First-principles data

[PET-MAD-S 1.6 (machine-learned potential)] In2GaAs3 (I-4m2): cell volume V = 318.0 Å³, number of atoms in the cell = 12
[SevenNet-l3i5 (machine-learned potential)] Ba3SrF4Cl4 (I4mm): cell volume V = 561.6 Å³, number of formula units Z = 2